First-principles data

Task: estimate the r²SCAN+U result for Ba3CoO5 [I4/mcm].
Answer: ΔEf -2.40 eV per atom

Q: What does DFT (PBE) give for Cl1 Nb1 O8 Pb2 Se2 [P2₁, No. 4]?
A: The ΔEf is -1.44 eV per atom.

Q: What does DFT (r2SCAN) give for Na3Sr(O2)4 [Fmmm]?
A: The ΔEf is -1.12 eV per atom.

Task: estimate the DFT (r2SCAN) result for Ba1 Ga4 Sr1 [P2/m, No. 10].
Answer: ΔEf -0.59 eV per atom